DFT (r2SCAN) run on orthorhombic LaFeZr2N4 (lanthanum iron zirconium nitride) (space group Cmcm) finished: energy above hull = 52 meV/atom, cohesive energy = 6.38 eV/atom, states at Fermi level = 0.41 per eV per atom, unenhanced Sommerfeld coefficient = 7.76 mJ/(mol K²), density = 6.97 g/cm³
DFT (r2SCAN) run on Zr4VN4 (space group I4/m) finished: energy above hull = 100 meV/atom, cohesive energy = 6.81 eV/atom, states at Fermi level = 0.18 per eV per atom, unenhanced Sommerfeld coefficient = 3.78 mJ/(mol K²), density = 6.84 g/cm³